First-principles data

TiV₁₅O₂₄ [P1] / r2SCAN+U / elastic stiffness C45 -1.2 GPa / elastic stiffness C46 -2.9 GPa / elastic stiffness C56 -10.8 GPa
CaScO₂ [R3̄m] / r2SCAN meta-GGA / total magnetic moment per atom 0.00 Bohr magnetons per atom
SrPt₃Au₉ [C2/m] / r2SCAN meta-GGA / spectral reflectance R(λ) at 450 nm 52 % / spectral reflectance R(λ) at 550 nm 55 % / spectral reflectance R(λ) at 633 nm 57 % / spectral reflectance R(λ) at 650 nm 57 %
Pb₃Sn₂S₂Se₃ [R3m], -1% biaxial strain parallel to (112̄0) / SevenNet-0 (machine-learned potential) / average volume per atom 27.7 Å^3/atom
FeCo₂Pd₂Pt [Amm2] / r2SCAN meta-GGA / average volume per atom 13.4 Å^3/atom
C₁₂H₃₀IN₆NaO₆ [R3̄] / r2SCAN+rVV10 / shear modulus of elasticity 7.4 GPa / tensile modulus 19.3 GPa / ν 0.30 / crystal density 1.74 g/cm³ / bulk modulus under hydrostatic loading 16.1 GPa / universal anisotropy index A^U 2.9
Cs2Li4PSb [Pmm2] / DFT (PBEsol) / average volume per atom 27.7 Å^3/atom
La(BH₄)₃ [Fm3̄c] / HSE06 hybrid DFT / computed bandgap energy 6.08 eV
C₆H₈B₂O₄ [P1̄] / r2SCAN+rVV10 (remark: doubtful) / direction-averaged hole mass m_h (harmonic mean) 1.694 m_e
BeSiAs₂ [Pna2₁] / r2SCAN meta-GGA / total magnetic moment per atom 0.00 Bohr magnetons per atom
Ru₅Si₃ (110) on a ScAuSn (110) substrate / r2SCAN+rVV10 (remark: this method failed a lab check: work of separation) / work of separation per unit area 3.18 J/m^2
TiRuIrIn [F-43m] / r2SCAN meta-GGA / average Bader charge of Ti 1.55 e / average Bader charge of Ru -0.74 e / average Bader charge of Ir -1.44 e / average Bader charge of In 0.63 e